First-principles data

| compound | space group | functional | result |
|---|---|---|---|
| SrYAsS | P4/mmm | DFT (r2SCAN) | volume of the conventional unit cell 104.1 Å³; number of formula units Z 1 |
| In₄Ti₉C₆ | P3m1 | DFT (r2SCAN) | unit-cell volume (19 atoms) 265.4 Å³ |
| Cu₂Ba₂Se₃ | P2₁/m | DFT (r2SCAN) | cell volume V (Z = 10) 1849 Å³ |
| Ni₂WV | P1̄ | DFT (r2SCAN) | conventional cell volume (Z = 20) 995.2 Å³; volume per atom 12.44 Å³ |
| Cu₂NiLa | R3m | hybrid DFT (HSE06) | unit cell volume (hexagonal axes, 12 atoms) 219.5 Å³; volume per atom 18.29 Å³ |
| antiperovskite AuCa₃N | - | SevenNet-l3i5 (machine-learned potential) | unit cell volume (Z = 1) 113.7 Å³ |
| ZnCdMg₂Te₄ | Pmm2 | hybrid DFT (HSE06) | cell volume 262.6 Å³; number of atoms in the cell 8 |
| SnGeSi6 | Cm | GFN1-xTB (tight binding) | cell volume V 371.4 Å³; number of formula units Z 2 |